First-principles data

[DFT-r2SCAN] Hf6PdBi2 (space group P-62m): average QTAIM atomic volume of Hf = 18.5 Å³, average QTAIM atomic volume of Pd = 24.6 Å³, average QTAIM atomic volume of Bi = 30.7 Å³
[r2SCAN+rVV10] C4H8Cl2O2Sn (space group P21/c): average QTAIM atomic volume of Sn = 14.8 Å³, average QTAIM atomic volume of H = 6.6 Å³, average QTAIM atomic volume of C = 9.9 Å³, average QTAIM atomic volume of O = 16.3 Å³, average QTAIM atomic volume of Cl = 30.0 Å³
[DFT-r2SCAN] LaAgSn (space group Pnma): average QTAIM atomic volume of La = 24.3 Å³, average QTAIM atomic volume of Ag = 24.2 Å³, average QTAIM atomic volume of Sn = 31.2 Å³
[DFT-r2SCAN] La2Y3Au2 (space group C2/m): average QTAIM atomic volume of La = 31.7 Å³, average QTAIM atomic volume of Y = 23.3 Å³, average QTAIM atomic volume of Au = 37.6 Å³
[r2SCAN+rVV10] Ba5SiSb2 (space group Pnma): average QTAIM atomic volume of Ba = 32.4 Å³, average QTAIM atomic volume of Si = 47.9 Å³, average QTAIM atomic volume of Sb = 57.0 Å³
[DFT-r2SCAN] Cm5Nb2O12 (space group C2/m): mean Bader volume per curium atom = 17.6 Å³, average QTAIM atomic volume of Nb = 9.5 Å³, average QTAIM atomic volume of O = 14.1 Å³
[r2SCAN+rVV10] triclinic C14H18F4I2N2S2 (space group P-1, #2): average QTAIM atomic volume of C = 8.6 Å³, average QTAIM atomic volume of H = 6.0 Å³, average QTAIM atomic volume of N = 11.3 Å³, average QTAIM atomic volume of S = 26.5 Å³, average QTAIM atomic volume of I = 39.8 Å³, average QTAIM atomic volume of F = 15.1 Å³
[DFT-r2SCAN] olivine-type NaTmGeO4: average QTAIM atomic volume of Na = 8.2 Å³, average QTAIM atomic volume of Tm = 12.7 Å³, average QTAIM atomic volume of Ge = 7.9 Å³, average QTAIM atomic volume of O = 16.2 Å³